First-principles data

| formula | symmetry | case | method | result |
|---|---|---|---|---|
| Li2ZnGeO4 | Pmn21 | holes | HSE06 + SOC | Seebeck coefficient at 600 K (doping 1e+18 per cm³) 821 μV/K; Seebeck coefficient at 600 K (doping 1e+19 per cm³) 623 μV/K; Seebeck coefficient at 600 K (doping 1e+20 per cm³) 425 μV/K; Seebeck coefficient at 600 K (doping 1e+21 per cm³) 234 μV/K |
| BiSiTe3(0001) | R-3 | top layer 3 Te, then Si | r2SCAN+rVV10 | cleavage energy 17.1 meV/Å²; tensile surface stress averaged over directions 0.1 N/m |